Calculated properties

Within r²SCAN, cubic NaBrO3 (P2_13, No. 198) is found to have a high-frequency relative permittivity of 2.67.